CuScTeO6 (space group P42nm); r2SCAN meta-GGA; computed band gap: 0.7 eV
MgZr₆Zn₂₃ (space group Fm3̄m, No. 225); r2SCAN meta-GGA; computed band gap: 0.0 eV